We ran r2SCAN+rVV10 on EuNaFr2Cl6 [Fm-3m] and found that its unsigned on-site spin magnetic moment (Eu, w/ SOC) is 6.08 μ_B and its net spin moment μ_S from a spin-orbit calculation is 5.98 μB per formula unit.
We ran r²SCAN on Ga5Sc6Sb [Cmmm] and found that its unsigned on-site spin magnetic moment (Sc, w/ SOC) is 0.35 μ_B.